With HSE06+D3, we obtain for orthorhombic cesium lead bromide (CsPbBr₃) in Pnma, #62 a formation energy of -1.44 eV per atom.